Computed values

- Ir2Ga9 [P21/c]: r²SCAN number of electrons in occupied 5d states per Ir atom 8.0, occupied Ir 5d band center relative to the Fermi level -3.62 eV, number of electrons in occupied 4s states per Ga atom 1.1, occupied Ga 4s band center relative to the Fermi level -6.47 eV, number of electrons in occupied 4p states per Ga atom 2.0, occupied Ga 4p band center relative to the Fermi level -4.35 eV
- NaHg2O2Br [P6222]: r²SCAN number of electrons in occupied 5d states per Hg atom 9.7, mean energy of the filled mercury 5d states measured from the valence band edge -5.55 eV, number of electrons in occupied 2p states per O atom 5.1, mean energy of the filled oxygen 2p states measured from the valence band edge -2.25 eV, number of electrons in occupied 4p states per Br atom 5.7, mean energy of the filled bromine 4p states measured from the valence band edge -1.08 eV